r2SCAN predicts that monoclinic Ba$_3$O$_2$Br in P2$_1$/m has a cell volume V of 407.8 Å³ and a number of formula units Z of 2.

BEEF-vdW predicts that C15 TaCo2 in Fd-3m has a cell volume (24 atoms) of 307.2 Å³.

HSE06 gives monoclinic Cu$_3$Ag$_3$Sn$_2$Sb$_2$ in Pm a conventional cell volume (Z = 1) of 197.4 Å³ and a volume per atom of 19.74 Å³.

r2SCAN gives rhombohedral EuCo$_6$Ni$_6$B$_6$ in R$\bar{3}$m a cell volume V (hexagonal axes) of 563.2 Å³ and a number of atoms in the cell of 57.

r2SCAN-L gives tetragonal ZrTiCu in P4/mmm a unit cell volume (Z = 2) of 104.2 Å³.

r2SCAN gives orthorhombic MnCoAl$_5$ in Cmcm a cell volume of 787.4 Å³ and a number of formula units Z of 8.

PBEsol predicts that Mn3MoRu2 in P4/mmm (remark: doubtful) has a unit cell volume (6 atoms) of 77.63 Å³.

HSE06+D3 predicts that monoclinic Ru$_5$Os$_3$PdPt in Pm has a volume of the unit cell of 266.4 Å³, a number of atoms in the cell of 20 and a volume per atom of 13.32 Å³.